First-principles data

scandium iridium phosphide (Sc2Ir6P) (Fm-3m) by r2SCAN => states at the Fermi level per eV per atom of its element (Sc 3d) 0.084, states at the Fermi level per eV per atom of its element (Ir 5d) 0.55, states at the Fermi level per eV per atom of its element (P 3p) 0.051